First-principles data

* NaLuS2 in C2/m: PBEsol unit cell volume (Z = 2) 169.3 Å³
* Ta₂SrF₁₁ in Ibam: r2SCAN unit cell volume 859.6 Å³, number of atoms in the cell 56, volume per atom 15.35 Å³
* Ba₂SbNbO₆ in P4/mmm: PBE unit cell volume (Z = 1) 156.0 Å³
* Ga8Se5S3 in P3m1: PBE+D3(BJ) unit cell volume 374.4 Å³, number of formula units Z 1
* InMnCo₂ in P4/mmm: r2SCAN unit cell volume 53.96 Å³, number of formula units Z 1, volume per atom 13.49 Å³
* TaTi4VC3 in P3m1: PET-OMat-S (machine-learned potential) unit cell volume (Z = 1) 116.7 Å³, volume per atom 12.97 Å³
* LaTaO₄ (lanthanum tantalate) in Cmc2₁: PBE unit cell volume (24 atoms) 337.4 Å³, volume per atom 14.06 Å³
* NiY in P6₃/mmc: PET-OMat-S (machine-learned potential) unit cell volume 83.42 Å³, number of atoms in the cell 4, volume per atom 20.85 Å³
* PuP₂ClO₈ in C2/m: r2SCAN unit cell volume 421.9 Å³, number of atoms in the cell 24
* Zn₃P₂O₈ in P1̄: HSE06 unit cell volume 148.5 Å³, number of atoms in the cell 13
* NbP₃ in Pnma: r2SCAN unit cell volume 261.9 Å³, number of atoms in the cell 16
* Li₄Cs₂PSb in Pmm2: HSE06 unit cell volume 227.0 Å³, number of formula units Z 1